First-principles data

When orthorhombic strontium cadmium carbide (SrCdC4) (#69) is calculated with DFT (r2SCAN), the V/N is 16.3 A^3/atom.